DFT results

| crystal | symmetry | case | theory | result |
|---|---|---|---|---|
| AgBi2RuO6 | R3 | at 300 K | r2SCAN meta-GGA | phonon frequency at 50% of cumulative κ_lat (grain size 100 nm) 36 1/cm; phonon frequency at 90% of cumulative κ_lat (grain size 100 nm) 248 1/cm |
| Sc₂Tc₃Si (scandium technetium silicide) | R3̄m | spin-orbit: if heavy | isotropic Eliashberg theory in r2SCAN | superconducting critical temperature T_c from the isotropic Eliashberg equations 0.4 K |